Simulation summary

Q: What does r2SCAN+rVV10 give for Cs2CeSnS4 (cesium cerium tin sulfide) (#10)?
A: The electron effective mass along [010] is 5.7 m_0.